Simulation summary

At the DFT (r2SCAN) level, Sn₃PtK (I4mm, #107) shows a λ at the reflectance dip of 540 nm and a minimum reflectance of the dip of 47 %.
At the DFT (r2SCAN) level, Pb₂Ag (I4/mcm, #140) (no spin) shows a volume per atom of 26.1 A^3/atom.
According to DFT (r2SCAN), Sr4Hf3ZrO12 (P-1) has an elastic constant C11 of 281 GPa, an elastic constant C12 of 115 GPa, an elastic constant C13 of 103 GPa, an elastic constant C22 of 285 GPa, an elastic constant C23 of 90.4 GPa and an elastic constant C33 of 301 GPa.
According to hybrid DFT (HSE06), NiHf₂Si₂ (P4/mbm, #127) has a near-Fermi-level density of states (DOS, window half-width ≈ 0.4 eV) of 0.271 states/eV per atom, a shear modulus (VRH average) of 103.1 GPa, a modulus of elasticity (Hill average) of 256.8 GPa, a single-crystal elastic constant C11 of 255.7 GPa, a single-crystal elastic constant C12 of 111.5 GPa and a single-crystal elastic constant C13 of 125.8 GPa.
At the DFT (r2SCAN) level, AuCu₂La₅ (I4/mcm, #140) shows a volume per atom of 28.3 A^3/atom.
At the DFT (r2SCAN) level, InZn₂Sc₂ (P4/mbm, #127) shows a density of states at the Fermi energy of 0.55 per eV per atom.
At the DFT (r2SCAN) level, CaSr₂Ba₃ (Cmmm, #65) shows a partial DOS of Ba 5d states at EF per eV and Ba atom of 1.13, a partial DOS of Sr 4d states at EF per eV and Sr atom of 0.67 and a partial DOS of Ca 3d states at EF per eV and Ca atom of 0.56.
According to r2SCAN+U, Sr₃CrB₃O₉ (R3̄, #148) (at 300 K) has a lattice thermal conductivity (kL) of 3.2 W/(m K), a monoisotopic lattice thermal conductivity of 3.2 W/(m K), a polycrystalline lattice thermal conductivity (100 nm grain size) of 2.4 W/(m K), a lattice heat diffusivity of 1.3 mm²/s, a CV per unit volume of 2.38 MJ/(m³ K) and a heat-capacity-weighted anharmonic linewidth (% of frequency) of 1.8.